Computed values

formula	symmetry	case	method	remark	result
orthorhombic Co2P	-	(101)-oriented surface	DFT (r2SCAN)	-	E_surf 1.9 J/m²
monoclinic In4NP2As	Pm	-	hybrid DFT (HSE06)	doubtful: it includes the strain energy of another functional's geometry	heat of formation -0.1 eV atom⁻¹
hexagonal Ba3V2O3S4	P6_3	-	DFT (r2SCAN)	-	electron effective mass 5.00 m_e
SnSe(100) (Pnma)/GaAs(111)A stack, coincidence cell 2	-	-	r2SCAN+rVV10 with HSE06 band edges	-	valence band lineup (film measured from the substrate) -0.0739 eV; conduction band lineup (film measured from the substrate) -0.397 eV
monoclinic NaZrVO5	C2/c	-	DFT (r2SCAN)	-	nearest-neighbour V–O distance 1.71 Å; nearest-neighbour Zr–O distance 2.01 Å; nearest-neighbour Na–O distance 2.26 Å
MoSi2(110)/HfTe5(010) interface	-	-	r2SCAN+rVV10	-	work of interfacial separation 0.808 J/m²; minimum interfacial distance 2.69 Å; Φ(film) − Φ(substrate) -0.310 eV
Zr4PS5	C2/m	-	DFT (r2SCAN)	-	absorption cross section per unit volume of a small sphere in water from 400 to 700 nm 17 μm²/μm³; absorption cross section per unit volume of a small sphere in water from 700 to 1350 nm 10 μm²/μm³
trigonal CsSrUCl6	P-31c	-	hybrid DFT (HSE06)	-	theoretical VBM–CBM gap 3.3 eV
film of AuSn(10-11) on NaMgAs(001)	-	-	r2SCAN+rVV10 with HSE06 band edges	this method failed a lab check: a barrier's change between two metals on one substrate	Schottky barrier to the conduction band 1.03 eV; Schottky barrier to the valence band 0.72 eV
orthorhombic Na2HgF6	Pnnm	-	DFT (r2SCAN)	-	modulus of rigidity 7 GPa; modulus of elasticity 18 GPa
hexagonal Ba10Al3Ge7	P6_3/mcm	-	DFT (r2SCAN)	-	bulk modulus K 31 GPa
CuFeAsO6	C2/c	at 300 K	r2SCAN+U	-	median mean free path of heat-carrying phonons 38 nm; median heat-carrier speed 3.7 km/s; median phonon lifetime (heat-carrying modes) 10 ps